compound; symmetry; case; method; remark; result; experimental value
Ag2SnSe2S; Cmc21; CB electrons; r2SCAN + spin-orbit coupling; The undoped crystal's own electrons and holes change the coefficient by 10 μV/K or more up to 10¹⁸ per cm³ at 600 K and up to 10¹⁹ at 900 K, and the second set's often at heavier doping and lower temperature too. Those values hang on the gap, and on giving electrons and holes the same relaxation time. r2SCAN usually makes a gap too narrow. HSE06 gives these bands a gap of 0.80 eV; "absolute Seebeck coefficient S(T = 900 K) at doping level N = 1e+18 cm⁻³ -131 μV K⁻¹; absolute Seebeck coefficient S(T = 900 K) at doping level N = 1e+19 cm⁻³ -136 μV K⁻¹; absolute Seebeck coefficient S(T = 900 K) at doping level N = 1e+20 cm⁻³ -68 μV K⁻¹"; -
AlSe; P63/mmc; positive charge carriers (holes); HSE06 + spin-orbit coupling; -; "absolute Seebeck coefficient S(T = 600 K) at doping level N = 1e+18 cm⁻³ 590 μV K⁻¹; absolute Seebeck coefficient S(T = 600 K) at doping level N = 1e+19 cm⁻³ 392 μV K⁻¹; absolute Seebeck coefficient S(T = 600 K) at doping level N = 1e+20 cm⁻³ 198 μV K⁻¹"; -
trilayer nickelate La4Ni3O8; -; germanium dopant on a nickel site (site 1 of 2), 1 in every 6 substituted; DFT (PBEsol); -; "density of states within about 0.4 eV of the Fermi energy 0.213 states/eV per atom; electron spin polarization in an energy window around E_F -20.60 %; net spin magnetic moment per cell 0.975 μ_B; largest single-site spin moment (m_max) 0.670 μ_B"; -
Li3CrO4; Pmn21; -; r2SCAN+U; -; "largest site-resolved magnetic moment 0.79 μ_B; saturation magnetization 0.14 T; FM stabilisation energy against the most favourable competing order 1 meV per magnetic atom"; -
6H-ZnS; P63mc; -; DFT (r2SCAN); -; "pressure derivative of the highest mode frequency 5.0 cm-1/GPa; Grüneisen parameter of the highest-frequency mode 1.16; minimum Grüneisen coefficient of vibrational modes with wavenumbers of at least 50 cm-1 -1.1; modulus of volume elasticity 78 GPa"; ZnS (phase not stated): bulk modulus 77.1 GPa
PuGeF6; R-3m; -; r2SCAN+U; -; "average QTAIM charge of Pu 2.75 e; average QTAIM charge of Ge 1.68 e; average QTAIM charge of F -0.74 e"; -
ordered Sr0.8Ca0.2Te; I4/mmm; (112) surface, SrTe termination above SrTe and CaTe, from the bulk band edges; r2SCAN+rVV10; -; surface EA 2.65 eV; -
Cs2HgBr; Cmcm; -; DFT (r2SCAN); -; wavenumber of the lowest-lying optical phonon at the Brillouin zone centre (negative if imaginary) 13.23 cm⁻¹; -
ordered SrPd2As0.5P1.5; P-4m2; -; DFT (r2SCAN); metallic, and in good metals electrons carry most of the heat; "bulk-to-shear modulus ratio 2.89; longitudinal acoustic velocity 4.75 km s⁻¹; transverse wave speed c_T 2.31 km s⁻¹; v_m 2.60 km s⁻¹; characteristic Debye temperature Θ 292 K; minimum phonon thermal conductivity 0.74 W m-1 K-1"; -
InAl2P2As; P3m1; -; DFT (PBEsol); -; "v_t (polycrystal) 3.211 km s⁻¹; Θ_D (elastic) 375.7 K"; -
Sr2Ag5In5; Pmmm; -; DFT (r2SCAN); -; "unscreened plasma frequency 5.27 eV; Fermi-surface rms average of v_F 8.44 ×10⁵ m/s; ρλ 16.1 ×10⁻¹⁶ Ω m²; minimum plasma energy ħω_p 4.66 eV; maximum plasma frequency 5.70 eV; ρλ product along the best axis 14.0 ×10⁻¹⁶ Ω m²"; -
PtC4N2H16Cl6; Immm; -; r2SCAN + spin-orbit coupling; -; "valence-band spin splitting 0.00 meV; linear-in-k valence-band spin-splitting parameter 0.00 eV Å; spin splitting of the conduction band 0.00 meV; coefficient α of the linear-in-k spin splitting in the conduction band 0.00 eV Å"; -
TiVRhGa; F-43m; -; hybrid DFT (HSE06); -; largest single-site spin moment (m_max) 2.532 μ_B; -
SrLa5Bi6; C2/m; -; r2SCAN+rVV10; -; heat of formation -1.23 eV/atom; -
V2O3; P1; -; r2SCAN+U; -; largest local spin moment inside an integration sphere 1.48 μ_B; V2O3 (monoclinic, C2/c): ordered moment 1.2 μB (for V, low-temperature insulating phase)
Sn5Si2C; Cmm2; -; DFT (LDA); -; density of states within about 0.2 eV of the Fermi energy 0.369 states/eV per atom; -
Ag4In2Ga; P3m1; -; DFT (r2SCAN); -; "R at λ = 450 nm 78 %; R at λ = 550 nm 76 %; R at λ = 633 nm 78 %; R at λ = 650 nm 78 %"; -
Na3FeF6; P21/c; -; r2SCAN+U; -; "F a-axis RMS displacement at 298 K 0.132 Å; root-mean-square displacement of fluorine atoms along b at 298 K 0.127 Å; root-mean-square displacement of fluorine along the c axis at 298 K 0.140 Å"; -
Hf3Pd2N; Cmmm; -; DFT (r2SCAN); -; ρλ along the worst axis 17.5 ×10⁻¹⁶ Ω m²; -
LiInPb2O6; R3; tin dopant on an indium site, 1 in every 4 substituted; DFT (r2SCAN); -; "a-axis length 5.519 Å; unit-cell parameter c 14.69 Å; average distance from the dopant site to its 6 nearest neighbors 2.085 Å; relative change in mean atomic volume 0.851 %"; -
Ag2Pt3O8; C2/m; -; DFT (r2SCAN); -; "C44 49.7 GPa; C55 24.2 GPa; C66 22.0 GPa; C15 -1.1 GPa; C25 -12.9 GPa; C35 -37.5 GPa"; -
Li2Se(111) (Fm-3m) with a PdAs2(111) (Pa-3) overlayer; -; -; r2SCAN+rVV10; -; "minimum interfacial distance 2.53 Å; interface dipole (ID) 1.61 eV"; -
Cu(100) (Fm-3m) with a ScAs(100) (Fm-3m) overlayer; -; -; r2SCAN+rVV10; -; "work of interfacial separation 2.04 J m-2; minimum interfacial distance 2.48 Å; work function difference (ScAs minus Cu) -0.32 eV"; -
YCuHfS4; Imma; -; PET-OMAD-S (machine-learned potential); -; heat of formation -1.50 eV/atom; -